LDA gives In3AlN3P (P3m1, #156) a unit cell volume (Z = 1) of 128.6 Å³.
r²SCAN gives Mn2N (P63/mmc, #194) a unit cell volume of 51.53 Å³ and a number of atoms in the cell of 6.